Li2TiO3 (C2/m)
functional: HSE06 hybrid DFT
net moment: 0.00 μB/formula unit

ErSF (P4/nmm)
functional: HSE06 hybrid DFT
remark: not the ground state
total magnetic moment: 2.99 μB/formula unit